Computed values

NiCeLi (space group Pnma, #62) was studied in r2SCAN, where its formation energy equals -0.09 eV/atom.
potassium tetraiodopalladate(II) (space group P4/mmm, #123) was studied in r2SCAN, where its formation energy equals -1.08 eV/atom.